DFT results

Crystal & Symmetry & Theory & Plasma frequency [eV] & Rms Fermi velocity [×10⁵ m/s] & Resistivity times mean free path [×10⁻¹⁶ Ω m²] & Lowest plasma frequency [eV] & Highest plasma frequency [eV] & Resistivity times mean free path along best axis [×10⁻¹⁶ Ω m²] \\
\hline
TiTaNb14 & Cmmm & DFT (r2SCAN) & 6.28 & 4.36 & 6.02 & 5.48 & 7.30 & 4.47 \\
LaRhIrSi2 & I-4m2 & DFT (r2SCAN) & 4.04 & 5.53 & 18.1 & 3.27 & 5.25 & 11.3 \\
In$_{8}$PtSc$_{2}$ & P4/mmm & DFT (r2SCAN) & 4.58 & 6.83 & 17.2 & 3.14 & 5.15 & 14.1 \\
Sn$_{8}$AgLa$_{2}$ & P4/mmm & DFT (r2SCAN) & 4.87 & 7.18 & 16.2 & 4.63 & 4.98 & 16.0 \\
Al$_{5}$Zn$_{12}$Sr$_{2}$ & R$\bar{3}$m & DFT (r2SCAN) & 4.32 & 7.09 & 20.4 & 4.24 & 4.47 & 20.3 \\
Zn$_{6}$Cu$_{6}$Sr & Immm & DFT (r2SCAN) & 5.43 & 7.16 & 12.9 & 5.02 & 6.11 & 10.7 \\
Sr6Pd3Ag & P21/m & DFT (r2SCAN) & 1.75 & 2.98 & 51.7 & 1.45 & 1.90 & 44.4 \\
Ca$_{3}$Sr$_{2}$Ba$_{4}$ & C2/m & DFT (r2SCAN) & 1.20 & 2.27 & 85.6 & 0.99 & 1.45 & 60.8 \\